First-principles data

- Ga12AgY3 [P4/mmm, no. 123]: r2SCAN mean Bader basin volume (Y) 15.4 Å³, mean Bader basin volume (Ag) 18.2 Å³, mean Bader basin volume (Ga) 19.7 Å³
- Cu2Ba2P2Te2O13 [C2/c, no. 15]: r2SCAN shear modulus 27.2 GPa, Young's modulus 71.4 GPa, Poisson ratio 0.31, density 5.22 g/cm³, hydrostatic bulk modulus 54.1 GPa, universal anisotropy index 5.4